Simulation summary

Calculations on Cr$_{2}$B (Pnma, orthorhombic) with r2SCAN yield a density of electronic states at ε$_{F}$ of 0.67 per eV per atom.
Calculations on PbAl2O5 (Cmcm) with r2SCAN with spin–orbit coupling yield a r2SCAN+SOC band gap of 2.04 eV.
Calculations on GdRu2 (P63/mmc) with revPBE+D3 yield a volume per atom of 17.3 Å³/atom.
With r2SCAN+U, we obtain for Na$_{2}$NiFeF$_{7}$ (Imma, orthorhombic) a magnetic Curie temperature of 87 K, a T$_{MF}$ of 144 K, a paramagnetic Curie temperature θ$_{p}$ of -117 K, a total magnon bandwidth W$_{mag}$ of 40 meV, a spin wave stiffness D of 106 meV Å² and an exchange stiffness parameter of 0.93 pJ/m. In the lab, it shows a Curie temperature of 90 K (weberite type) and a Curie-Weiss temperature of -50 K.